Simulation summary

Compound & Space group & System & Method & Remark & Result \\
\hline
MoO3 (molybdic oxide) & Pna21 & Cu_i defect & r2SCAN with HSE06 band edges & further charges may be stable & transition level above valence band (+3/+2) 1.67 eV; transition level below conduction band (+3/+2) 1.41 eV; transition level above valence band (+2/+1) 1.90 eV; transition level below conduction band (+2/+1) 1.18 eV \\
calcium ferrite-type magnesium aluminum oxide & - & Al_Mg defect & r2SCAN with HSE06 band edges & - & emission width at 300 K (hole capture at charge 0) 0.88 eV \\
PbTiGeO5 & C2/c & at 8 GPa & HSE & - & computed smallest direct gap 2.934 eV; median energy of the optical transitions 7.892 eV \\
half-Heusler LaPtBi & F-43m & - & HSE & - & computed band gap with spin-orbit coupling 0.00 eV \\